First-principles data

CoMnP$_2$O$_7$ [P1] by r2SCAN+U => E$_{hull}$ 2 meV/atom, crystal density 3.90 g/cm³